DFT results

Dy$_2$Co$_7$B$_3$ (No. 191) was studied in DFT-r2SCAN (remark: 4f moments left out), where its d ln M/d ln V equals 1.10 and its bulk modulus equals 193 GPa.
indium(III) selenide (No. 44) was studied in r2SCAN + SOC (remark: The undoped crystal's own electrons and holes change the coefficient by 10 μV/K or more up to 10¹⁸ per cm³ at 600 K and up to 10¹⁹ at 900 K, and the second set's often at heavier doping and lower temperature too. Those values, of which some even have their sign reversed, hang on the gap, and on giving electrons and holes the same relaxation time. r2SCAN usually makes a gap too narrow. HSE06 gives these bands a gap of 1.14 eV), where its intrinsic carrier density at 600 K equals 4e+16 cm⁻³ and its intrinsic carrier density at 900 K equals 6.7e+17 cm⁻³.
Within a learned potential, amorphous 94SiO2·6TiO2 is found to have a density ρ of 2.211 g/cm^3, an atomic density of 65.199 atoms/nm³ and an average cation coordination of 4.006.
Within DFT-r2SCAN, CdB$_2$GeO$_6$ (No. 148) (lattice parameters set to MgB$_2$GeO$_6$ values) is found to have a mean nearest-neighbor separation of 1.487 Å and an avg. NN distance at the Cd site (6 neighbors) of 2.203 Å.
Within DFT-r2SCAN, FeAlSe$_3$ (No. 36) (remark: doubtful: it includes the strain energy of another functional's geometry) is found to have a ΔH$_f$ of -0.42 eV/atom.
Within DFT-r2SCAN, Ca6N3ClF2 (P-3m1) is found to have a minimum matching area on Ge(001) within 2% lattice mismatch of 177 Å² and a lattice mismatch strain with Ge(001) at the best simple match of 12.6 %.
Within DFT-r2SCAN, Co–Mo–Sc metallic glass (74 at.% Co, 13 at.% Mo and 13 at.% Sc) (remark: a learned potential made the glass) is found to have a harmonic c$_V$ at 100 K of 0.234 J/(g K), a harmonic c$_V$ at 150 K of 0.308 J/(g K), a harmonic c$_V$ at 200 K of 0.344 J/(g K), a harmonic c$_V$ at 250 K of 0.363 J/(g K), a harmonic c$_V$ at room temperature of 0.375 J/(g K) and a harmonic c$_V$ at 400 K of 0.386 J/(g K).
Cu$_2$FeAl (No. 123) was studied in DFT-r2SCAN, where its max. atomic-sphere spin moment m$_s$ equals 2.47 μB.
Within DFT-r2SCAN, Ba$_5$AlIr$_2$O$_{11}$ (No. 62) is found to have a T$_{MFA}$ of 45 K, a θ$_{CW}$ of -44 K, a magnon band width of 24 meV and a highest magnon speed of 21 km/s.
Within DFT-HSE06, LuYCr$_2$O$_8$ (No. 22) is found to have a max abs(m) in Cr atomic spheres of 0.79 μB.
Nb$_3$As (No. 86) was studied in DFT-r2SCAN, where its ε$_2$^inter(0.5 eV) equals 100, its ε$_2$^inter(0.75 eV) equals 65, its ε$_2$^inter(1 eV) equals 49, its ε$_2$^inter(1.25 eV) equals 40, its ε$_2$^inter(1.5 eV) equals 34 and its ε$_2$^inter(2 eV) equals 26.
Mo$_2$NiPt (No. 25) (external pressure of 6 GPa) was studied in DFT-HSE06, where its calculated energy band gap equals 0.00 eV.